Computed values

amorphous Fe69B18Al8Hf5
functional: DFT (r2SCAN)
remark: a learned potential made the glass
constant-volume specific heat (harmonic approximation, 100 K): 0.213 J/(g K)
constant-volume specific heat (harmonic approximation, 150 K): 0.304 J/(g K)
constant-volume specific heat (harmonic approximation, 200 K): 0.359 J/(g K)
constant-volume specific heat (harmonic approximation, 250 K): 0.393 J/(g K)
constant-volume specific heat (harmonic approximation, 300 K): 0.416 J/(g K)
constant-volume specific heat (harmonic approximation, 400 K): 0.442 J/(g K)

Si-Ca-Al-O glass (cation ratio Si:Ca:Al = 50:27:23)
functional: r²SCAN+rVV10
remark: a learned potential made the glass
constant-volume specific heat (harmonic approximation, 100 K): 0.282 J/(g K)
constant-volume specific heat (harmonic approximation, 150 K): 0.436 J/(g K)
constant-volume specific heat (harmonic approximation, 200 K): 0.561 J/(g K)
constant-volume specific heat (harmonic approximation, 250 K): 0.661 J/(g K)
constant-volume specific heat (harmonic approximation, 300 K): 0.743 J/(g K)
constant-volume specific heat (harmonic approximation, 400 K): 0.862 J/(g K)